{"formula": "zircon (ZrSiO4)", "case": "mobile holes (h⁺)", "xc": "PBEsol on HSE06 bands", "remark": "Along at least one direction, the mobility isn't converged", "a-axis drift mobility (300 K) [cm2/V·s]": 13, "drift mobility along the c axis at 300 K [cm2/V·s]": 3.9}
{"formula": "Zn4TeSe3", "sg": "#215", "case": "electron transport", "xc": "PBEsol on HSE06 bands", "300 K drift mobility [cm2/V·s]": 790, "μ_w (300 K) [cm2/V·s]": 43, "diffusion constant at 300 K [cm²/s]": 20, "transport relaxation time τ at 300 K [fs]": 69, "percent of resistivity from LA and TA phonons (rounded to the nearest 5%)": 0.00, "conductivity mass (300 K) [m_e]": 0.15}